Simulation summary

1. AuI in No. 138: r²SCAN+rVV10 rms vibrational amplitude of gold along a single axis at T = 298 K 0.172 Å, rms vibrational amplitude of iodine along a single axis at T = 298 K 0.169 Å
2. NiZnOS in No. 186: r2SCAN meta-GGA sulfur electric field gradient (V$_{zz}$) 3.75 ×10²¹ V/m², η$_Q$(S) 0.07, magnitude of the S quadrupole coupling constant 6.29 MHz, position of the highest-frequency peak in the sulfur NQR spectrum 3.15 MHz
3. Hf$_3$ScN$_4$ in No. 221: r2SCAN meta-GGA unscreened Drude plasma energy 8.09 eV, lowest-energy plasmon 2.99 eV, width Δ(ħω) of the transparency band above the plasmon 0.15 eV, localized surface plasmon resonance quality factor −ε$_1$/ε$_2$ at 633 nm 9.8, solar absorptance α$_s$ (opaque) 12 %, visible transmittance T$_{vis}$ at a film thickness of 10 nm 75 %
4. ordered Mg$_{1.5}$Zn$_{0.5}$SiO$_4$ in No. 166: rigid-ion Morse (force field) (remark: without LO-TO splitting) ω$_{max}$(Γ) 883 cm^-1